DFT results

orthorhombic LaGa$_{4}$Al (space group Cmcm, orthorhombic) by DFT-r2SCAN => elastic constant (C11) 90.1 GPa, elastic constant (C12) 51.8 GPa, elastic constant (C13) 55.7 GPa, elastic constant (C22) 113 GPa, elastic constant (C23) 31.4 GPa, elastic constant (C33) 124 GPa